ScYAl₂O₆ in P4/mmm / PBE / cell volume V: 99.60 Å³ / number of atoms in the cell: 10 / volume per atom: 9.960 Å³
V₄GaGe in P4/mmm / HSE06 / unit cell volume: 80.54 Å³ / number of formula units Z: 1
TiMoN in P31m / r²SCAN / conventional cell volume: 108.3 Å³ / number of atoms in the cell: 9
TiTaNi₂Si₄ in P2/m / PET-OMat-S (machine-learned potential) / volume of the conventional unit cell: 109.8 Å³ / number of formula units Z: 1 / volume per atom: 13.72 Å³